DFT results

BeUO4 (No. 141) was studied in r2SCAN, where its calculated least direct gap equals 1.63 eV. Within r2SCAN, MnNi3 (R-3m) is found to have a density of 8.56 g/cm³, a cohesive energy of 4.48 eV/atom and a states at Fermi level of 0.662 per eV per atom. NaBa2CuO4 (No. 123) was studied in r2SCAN (remark: the crystal is unstable), where its energy to give off O2 equals 3.09 eV per molecule. LiVF3 (No. 148) (ε_biax = -3% in the (0001) plane) was studied in PBEsol, where its volume equals 9.7 Å³ per atom.